DFT results

compound, symmetry, functional, result, measured
C14H12O4S, "Cc, monoclinic", r2SCAN+rVV10 shifted to the HSE06 gap, refractive index at 589 nm (at 24° from a) 1.70; refractive index at 589 nm (along b) 1.92; refractive index at 589 nm (at 29° from c) 2.09, -
Ba2HgAsP, "Cmc2_1, orthorhombic", r2SCAN+rVV10 shifted to the HSE06 gap, refractive index at 589 nm (along a) 4.23; refractive index at 589 nm (along b) 3.71; refractive index at 589 nm (along c) 3.90, -
double perovskite strontium copper tungstate, -, r2SCAN shifted to the HSE06 gap, refractive index at 589 nm (across c) 2.22; refractive index at 589 nm (along c) 2.02, -
CuNbO3, "C2/m, monoclinic", r2SCAN shifted to the HSE06 gap, refractive index at 589 nm (along b) 2.46; refractive index at 589 nm (at 40° from a) 2.56; refractive index at 589 nm (at 39° from c) 2.76, -
α-krypton difluoride, "I4/mmm, tetragonal", r2SCAN+rVV10 shifted to the HSE06 gap, refractive index at 589 nm (across c) 1.41; refractive index at 589 nm (along c) 2.39, -
TlGdBeF6, P21/m, r2SCAN shifted to the HSE06 gap, refractive index at 589 nm (at 50° from a) 1.62; refractive index at 589 nm (at 27° from c) 1.63; refractive index at 589 nm (along b) 1.63, -
C11H13N5, "C2/c, monoclinic", r2SCAN+rVV10 shifted to the HSE06 gap, refractive index at 589 nm (at 41° from a) 1.61; refractive index at 589 nm (along b) 1.94; refractive index at 589 nm (at 32° from c) 2.13, -
BiCd(BF4)F6, "P2_1/c, monoclinic", r2SCAN shifted to the HSE06 gap, refractive index at 589 nm (at 9° from a) 1.53; refractive index at 589 nm (nearly perpendicular to the ab plane) 1.54; refractive index at 589 nm (along b) 1.55, -
Tb2O(SeO3)2, P42/ncm, r2SCAN shifted to the HSE06 gap, refractive index at 589 nm (across c) 1.97; refractive index at 589 nm (along c) 2.04, -
C7H7N3O3, "Pmn2_1, orthorhombic", r2SCAN+rVV10 shifted to the HSE06 gap, refractive index at 589 nm (along a) 1.82; refractive index at 589 nm (along b) 1.61; refractive index at 589 nm (along c) 1.89, -
C10H10N4S, "P-1, triclinic", r2SCAN+rVV10 shifted to the HSE06 gap, refractive index at 589 nm (at 26° from b) 1.57; refractive index at 589 nm (at 30° from a) 2.04; refractive index at 589 nm (at 39° from c) 2.26, -
Cd(SeH)Br, "C2/m, monoclinic", r2SCAN+rVV10 shifted to the HSE06 gap, refractive index at 589 nm (at 6° from a) 1.98; refractive index at 589 nm (nearly perpendicular to the ab plane) 2.10; refractive index at 589 nm (along b) 2.13, -
AuScSnS3, "Pnma, orthorhombic", r2SCAN shifted to the HSE06 gap, refractive index at 589 nm (along a) 4.38; refractive index at 589 nm (along b) 3.60; refractive index at 589 nm (along c) 4.11, -
Tl3La2NpSe6, "C2/m, monoclinic", r2SCAN+rVV10 shifted to the HSE06 gap, refractive index at 589 nm (perpendicular to the ab plane) 2.98; refractive index at 589 nm (along b) 3.45, -
CsNiO2, "C2/m, monoclinic", r2SCAN+U shifted to the HSE06 gap, refractive index at 589 nm (along b) 1.63; refractive index at 589 nm (at 18° from a) 1.96; refractive index at 589 nm (at 19° from c) 2.35, -
niobium oxydichloride, "C2/m, monoclinic", r2SCAN+rVV10 shifted to the HSE06 gap, refractive index at 589 nm (perpendicular to the bc plane) 2.13; refractive index at 589 nm (along b) 2.40; refractive index at 589 nm (along c) 2.82, -
Tl2MgSnSe4, "I-42m, tetragonal", r2SCAN+rVV10 shifted to the HSE06 gap, refractive index at 589 nm (across c) 3.32; refractive index at 589 nm (along c) 3.27, -
LiSeF5, "Cc, monoclinic", r2SCAN shifted to the HSE06 gap, refractive index at 589 nm (at 43° from c) 1.45; refractive index at 589 nm (along b) 1.56; refractive index at 589 nm (at 21° from a) 1.57, -
Rb2La2IrO7, "R-3c, rhombohedral", r2SCAN shifted to the HSE06 gap, refractive index at 589 nm (across c) 2.52; refractive index at 589 nm (along c) 2.34, -
C10H10CuN4O6, "P2_1/c, monoclinic", r2SCAN+rVV10 shifted to the HSE06 gap, refractive index at 589 nm (at 50° from a) 1.53; refractive index at 589 nm (along b) 1.90; refractive index at 589 nm (at 37° from c) 1.90, -
Li4ScUO6, "C2, monoclinic", r2SCAN+U shifted to the HSE06 gap, refractive index at 589 nm (nearly perpendicular to the ab plane) 1.89; refractive index at 589 nm (along b) 1.98; refractive index at 589 nm (at 6° from a) 2.00, -
KCu3S2, "C2/m, monoclinic", r2SCAN shifted to the HSE06 gap, refractive index at 589 nm (perpendicular to the ab plane) 2.80; refractive index at 589 nm (along a) 3.00; refractive index at 589 nm (along b) 3.17, -
BiFePaO5, C2/c, r2SCAN+U shifted to the HSE06 gap, refractive index at 589 nm (at 4° from a) 2.34; refractive index at 589 nm (along b) 2.47; refractive index at 589 nm (nearly perpendicular to the ab plane) 2.62, -
C14H26CoO20S2, "P-1, triclinic", r2SCAN+U+rVV10 shifted to the HSE06 gap, refractive index at 589 nm (at 24° from b) 1.53; refractive index at 589 nm (at 11° from a) 1.77; refractive index at 589 nm (at 14° from c) 1.84, -
Zr2N2Se, "Immm, orthorhombic", r2SCAN shifted to the HSE06 gap, refractive index at 589 nm (along a) 3.24; refractive index at 589 nm (along b) 2.81; refractive index at 589 nm (along c) 2.73, -
CsRb4CuO2Se, "P4/mmm, tetragonal", r2SCAN+rVV10 shifted to the HSE06 gap, refractive index at 589 nm (across c) 1.84; refractive index at 589 nm (along c) 1.89, -
MnGeS4, "C2/m, monoclinic", r2SCAN+rVV10 shifted to the HSE06 gap, refractive index at 589 nm (at 7° from a) 3.45; refractive index at 589 nm (nearly perpendicular to the ab plane) 4.26; refractive index at 589 nm (along b) 4.82, -
C11H12Cl3NO3, "P-1, triclinic", r2SCAN+rVV10 shifted to the HSE06 gap, refractive index at 589 nm (at 21° from b) 1.64; refractive index at 589 nm (at 23° from c) 1.71; refractive index at 589 nm (at 14° from a) 1.76, -
InTi2(PO4)3, R-3c, r2SCAN+U shifted to the HSE06 gap, refractive index at 589 nm (across c) 2.01; refractive index at 589 nm (along c) 2.17, -
KCaSbI6, P312, r2SCAN+rVV10 shifted to the HSE06 gap, refractive index at 589 nm (across c) 2.40; refractive index at 589 nm (along c) 2.36, -
Cu2PtBr5, P1, r2SCAN+rVV10 shifted to the HSE06 gap, refractive index at 589 nm (at 4° from a) 0.90; refractive index at 589 nm (at 48° from b) 2.71; refractive index at 589 nm (at 47° from c) 2.81, -
NaCa2Al4(CO3)4(OH)8Cl, "P4/nmm, tetragonal", r2SCAN+rVV10 shifted to the HSE06 gap, refractive index at 589 nm (across c) 1.58; refractive index at 589 nm (along c) 1.62, "refractive index 1.573 (tunisite, at 589 nm, in the basal plane), refractive index 1.599 (tunisite, at 589 nm, along c)"